{"compound": "kuksite (Pb3Zn3(TeO6)(PO4)2)", "method": "r²SCAN", "elastic modulus c11 [GPa]": 124, "elastic modulus c12 [GPa]": 57.2, "elastic modulus c13 [GPa]": 68.4, "elastic modulus c33 [GPa]": 148, "elastic modulus c44 [GPa]": 34.3, "elastic modulus c14 [GPa]": -2.0}